Task: estimate the r²SCAN result for CuZr5S10 in P1.
Answer: elastic constant (C11) 137 GPa, elastic constant (C12) 16.9 GPa, elastic constant (C13) 26.5 GPa, elastic constant (C22) 51.4 GPa, elastic constant (C23) 35.6 GPa and elastic constant (C33) 93.5 GPa

Q: What does r²SCAN+U give for TiTaV2O6 in P1?
A: The elastic constant (C44) is 94.8 GPa, the elastic constant (C55) is 93.3 GPa, the elastic constant (C66) is 73.9 GPa, the elastic constant (C14) is 12.6 GPa, the elastic constant (C15) is -7.1 GPa and the elastic constant (C16) is -6.0 GPa.